formula	space group	system	functional	remark	result
La2InSi2	Pbam	-	DFT-r2SCAN	-	ratio of absorption cross-section to particle volume for a small sphere suspended in water at wavelengths of 400 to 700 nm 15 μm²/μm³; ratio of absorption cross-section to particle volume for a small sphere suspended in water at wavelengths of 700 to 1350 nm 4.7 μm²/μm³
ZnMoN2	P6_3/mmc	+1% biaxial strain in the (0001) plane, other dimensions held	HSE12	-	theoretical electronic band gap 1.20 eV
Cu(111)/TaB(101)	-	-	r2SCAN+rVV10	-	separation work 3.50 J m-2; interfacial work of adhesion (bounded above by 2γ of the metal) 3.50 J m-2; wetting angle θ 27 deg; interlayer distance at the interface 1.55 Å
NaNpO4	C2/m	-	r2SCAN+U	-	heat of formation -2.45 eV/atom
GaAsO3	Cm	-	DFT-r2SCAN	elastically unstable	C44 60.9 GPa; C55 73.7 GPa; C66 -7.8 GPa; C15 11.6 GPa; C25 35.5 GPa; C35 40.2 GPa
Fm-3m Al(100) on Pca21 HfO2(100), fit 2	-	-	r2SCAN+rVV10	this method failed a lab check: work of separation	ideal work of separation (W_sep) 1.11 J m-2
K3MoTe4	I-43m	-	PBEsol+DMFT	-	maximum long-time d-shell magnetic moment in the paramagnetic phase 0.903 μ_B; max. d-shell μ_inst 1.972 μ_B; quasiparticle mass renormalisation 1.608
La2AgAuGe2	P3m1	-	DFT-r2SCAN	-	ε_2^inter(0.5 eV) 4.0; ε_2^inter(0.75 eV) 5.3; ε_2^inter(1 eV) 7.3; ε_2^inter(1.25 eV) 47; ε_2^inter(1.5 eV) 40; ε_2^inter(2 eV) 17
YNiAl4Sn2	R-3m	-	PET-OMat-S (machine-learned potential)	-	heat of formation -0.33 eV/atom
interface between Zr2Pd and ZnTe(001)	-	-	DFT-r2SCAN	-	interface energy 0.23 J m-2
Sc5Ni4Ge4Si2	Immm	-	DFT-r2SCAN	-	Re(ε) at 633 nm 6.1; optical dielectric constant (imaginary part, 633 nm) 22
K2FeGeO4	I-4	-	r2SCAN+U	-	electron band mass 0.45 mₑ
AgPdInF6	P4_2nm	-	DFT-r2SCAN	-	Ag 4d electron count per atom (filled states) 9.9; occupied Ag 4d band centre relative to the VBM -0.80 eV; Pd 4d electron count per atom (filled states) 8.3; occupied Pd 4d band centre relative to the VBM -2.29 eV; In 5s electron count per atom (filled states) 0.4; occupied In 5s band centre relative to the VBM -6.97 eV
Sr3MnAs3	Pnma	at 600 K	r2SCAN+rVV10	-	median v_g (heat carriers, lowest-κ direction) 1.2 km/s; median τ of heat-carrying phonons along the direction of lowest κ 3.7 ps
RbBaZn2F8	I-4	-	DFT-r2SCAN	-	saturation magnetization 0.056 T; spin polarization P at the Fermi energy -100 %
Tl3WO3F3	R3	-	DFT-HSE06	-	theoretical electronic band gap 4.30 eV
RaOsF6	R-3m	-	DFT-r2SCAN	-	E_above_hull 0.0 meV/atom; atomisation energy per atom 4.66 eV/atom; density 7.06 g/cm^3; E_form (SOC) -2.803 eV/atom
Ca4GeP4	P4_2/nmc	carbon incorporated on the phosphorus sublattice (C_P)	r2SCAN with HSE06 band edges	further charges may be stable	number of singly occupied orbitals in the +2 charge state 1; number of singly occupied orbitals in the 0 charge state 1; number of singly occupied orbitals in the -1 charge state 0.00
LiAlAs2O7	C2	-	DFT-r2SCAN	-	average volume per atom 10.8 Å3/atom
Hf2S	P6_3/mmc	-	PET-OMAD-S (machine-learned potential)	without LO-TO splitting	highest-frequency Γ mode without LO–TO splitting 319 cm-1
Sr2YAlS5	Cmc2_1	-	DFT-r2SCAN	-	C11 119 GPa; C12 29.9 GPa; C13 29.1 GPa; C22 63.5 GPa; C23 39.7 GPa; C33 66.7 GPa
amorphous Hf55Al25Si13Ti7 oxide	-	-	r2SCAN+rVV10	a learned potential made the glass	mean Born effective charge (BEC) on aluminum atoms 3.03 e; mean Born effective charge (BEC) on hafnium atoms 4.83 e; mean Born effective charge (BEC) on oxygen atoms -2.23 e; mean Born effective charge (BEC) on silicon atoms 3.52 e; mean Born effective charge (BEC) on titanium atoms 4.52 e
VWSn2	I4mm	-	DFT-r2SCAN	the magnetic order is undecided	magnetic moment per atom 0.00 μB per atom
alpha-Zn3(PO4)2	-	temperature: 300	Boltzmann equation in PET-OMat, on a structure that the potential relaxed and DFT didn't	-	average lattice thermal conductivity at room temperature from the Boltzmann transport equation with a machine-learned potential 2.55 W m-1 K-1; lattice thermal conductivity along the most conductive direction at room temperature from the Boltzmann transport equation with a machine-learned potential 2.75 W m-1 K-1; lattice thermal conductivity along the least conductive direction at room temperature (BTE, machine-learned potential) 2.24 W m-1 K-1; MLIP-based Boltzmann-transport lattice thermal conductivity anisotropy (highest/lowest direction) at room temperature 1.23; average isotopically pure lattice thermal conductivity at room temperature (BTE, machine-learning potential) 2.57 W m-1 K-1; MLIP-BTE average phonon linewidth normalized by frequency at room temperature 3.12 %
MnCoB	Pnma	-	r2SCAN with spin–orbit coupling	-	orbital moment μ_L of Co for b-axis magnetisation 0.050 μ_B; Co orbital magnetic moment (spin quantization axis along a) 0.050 μ_B
Hf4TiPd	P4/mmm	-	DFT-r2SCAN	-	magnitude of the Ti spin magnetic moment with spin-orbit coupling 1.20 μ_B
MgCuIn2	Cmcm	-	DFT-r2SCAN	-	Cu 3d PDOS at E_F (states/eV/Cu atom) 0.043; In 5s PDOS at E_F (states/eV/In atom) 0.066; In 5p PDOS at E_F (states/eV/In atom) 0.27
NiRhP	P4/nmm	dilute Sr solute	DFT-r2SCAN	it replaces Rh	solution enthalpy at the solid solubility limit 4.63 eV; solute misfit volume 17.5 Å³ per solute atom
fluorite CaF2(111) with a tetragonal Zn3P2(101) overlayer	-	-	r2SCAN+rVV10	-	ideal work of separation (W_sep) 0.71 J m-2; shortest interatomic distance across the interface 2.07 Å; interfacial dipole 0.95 eV
CrNpF6	R-3	-	r2SCAN+U shifted to the HSE06 gap	-	n_o(589 nm) 1.82; refractive index along the c axis at 589 nm 1.93
K2Cu3Se3	Cmc21	(110) surface	r2SCAN+rVV10	-	surface energy σ 0.35 J m-2
CrB-type HfAl	Cmcm	-	DFT-r2SCAN	-	lattice vibrational free energy at 50 K 37 meV/atom; lattice vibrational free energy at 100 K 33 meV/atom; lattice vibrational free energy at 200 K 16 meV/atom; lattice vibrational free energy at 298 K -11 meV/atom; lattice vibrational free energy at 600 K -136 meV/atom; lattice vibrational free energy at 1000 K -361 meV/atom